Computed values

With r2SCAN, we obtain for a (010)-oriented surface of NbCsB$_{2}$O$_{6}$ (space group Pmn2$_{1}$) (O termination above Cs and Nb) a surface energy σ of 0.36 J/m^2.
Calculations on a (110)-oriented surface of Li$_{2}$BrI (space group I$\bar{4}$2d) (4.3 Å film) with SevenNet-l3i5 (machine-learned potential) yield a surface energy σ of 0.12 J/m^2.